Computed values

With HSE06 hybrid DFT, we obtain for Ca(Cd) in wurtzite CdSe (substituted fraction x = 1/18) a theoretical widest DOS gap near the Fermi level EF of 1.684 eV and a theoretical energy gap between occupied and unoccupied states of 1.684 eV. Experiment gives undoped CdSe (α, P63mc) a band gap of 1.74 eV (298 K).